## hexagonal Lu<sub>5</sub>Si<sub>3</sub> (P6<sub>3</sub>/mcm)
LDA results
unit cell volume (16 atoms): 334.6 Å³
volume per atom: 20.91 Å³

## orthorhombic CaPtGa<sub>2</sub> (Cmcm)
PBEsol results
cell volume V: 297.8 Å³
number of atoms in the cell: 16

## trigonal TiSi<sub>15</sub>C<sub>16</sub> (P3m1)
HSE06 results
volume of the unit cell: 334.4 Å³
number of atoms in the cell: 32

## trigonal MgZnO<sub>2</sub> (P3m1)
PBE results
volume of the conventional unit cell (12 atoms): 148.4 Å³
volume per atom: 12.36 Å³

## orthorhombic Ti<sub>2</sub>SnO<sub>6</sub> (C222)
PBEsol results
volume of the unit cell: 376.3 Å³
number of formula units Z: 2

## orthorhombic Cs<sub>2</sub>MnP<sub>2</sub>O<sub>7</sub> (Pnma)
r2SCAN+U results
unit cell volume: 875.0 Å³
number of formula units Z: 4

## tetragonal KInSe<sub>2</sub> (P-4m2)
SevenNet-l3i5 (machine-learned potential) results
unit cell volume (Z = 1): 149.0 Å³

## rhombohedral CoMnO<sub>2</sub> (R-3m)
r2SCAN results
unit cell volume (hexagonal axes, Z = 3): 120.6 Å³